DFT results

HfS₃ in #11; HSE06+D3; shortest Hf–neighbor distance in the first coordination shell: 2.569 Å; maximum distance from Hf to its first-shell neighbors: 2.695 Å